Q: What does DFT (LDA) give for MgHgS2 in I41/amd?
A: The atomic volume is 18.8 Å3/atom.

Task: estimate the r²SCAN shifted to the HSE06 gap result for Li₃AlAs₂ in Ibam.
Answer: calculated optical absorption onset relative to Eg 0.76 eV, optical absorption edge at 10 μm⁻¹ (direct transitions only) 2.97 eV, α_dir(589 nm) 0.057 per μm and ideal solar cell efficiency for a 0.5 μm thick absorber with direct absorption only 9.7 %

Task: estimate the r²SCAN+rVV10, at 300 K with vibrations result for CaGeSe2 in Pm.
Answer: r2SCAN volume at 300 K including vibrational effects 25.35 Å3/atom

Q: What does DFT-r2SCAN give for SnHfO3 in P21/m?
A: The lowest Γ-point phonon frequency excluding acoustic modes (imaginary reported as negative) is 76.94 cm^-1, the lattice thermal conductivity at 300 K, averaged over x, y and z is 6.678 W/(m K) and the directionally averaged lattice thermal conductivity at 300 K without isotope scattering is 6.734 W/(m K).

Q: What does r²SCAN+rVV10 give for RbOsH₂Br₈ in P-1?
A: The mean-field transition temperature TMF is 89 K, the paramagnetic Curie temperature θp is -139 K, the spin-wave bandwidth is 20 meV and the largest spin-wave velocity is 17 km s⁻¹.

Q: What does r²SCAN+U give for Sr₂YFe₃O₈ in P4/mmm?
A: The bulk modulus B is 149 GPa.

Task: estimate the DFT-r2SCAN result for Ir5In6 in Immm.
Answer: D(EF) 0.33 per eV per atom

Task: estimate the DFT-r2SCAN result for Zr₂CuSb₃ in P-4m2.
Answer: ρa(300 K) 29 μΩ·cm and resistivity parallel to c at 300 K 140 μΩ·cm

Q: What does MACE-MPA-0 (machine-learned potential) give for Au₃Cu₇ in C2/m (+1.2% uniaxial strain along [100])?
A: The atomic volume is 14.0 Å3/atom.

Q: What does DFT-r2SCAN give for Y₄Se₇ in P-42m?
A: The σ_abs/V for a small spherical nanoparticle in water at λ = 400–700 nm is 4.9 μm²/μm³ and the σ_abs/V for a small spherical nanoparticle in water at λ = 700–1350 nm is 20 μm²/μm³.

Q: What does optB88-vdW give for AlAsSiSe in P3m1 (+2% uniaxial strain along [11-20], other dimensions held)?
A: The lowest Γ-point phonon frequency excluding acoustic modes (imaginary reported as negative) is 67.75 cm^-1.

Q: What does r²SCAN+rVV10 give for an amorphous solid of 30.0% CaO, 10.0% Al2O3, 60.0% SiO2 by moles (remark: a learned potential made the glass)?
A: The mass per unit volume is 2.70 g/cc.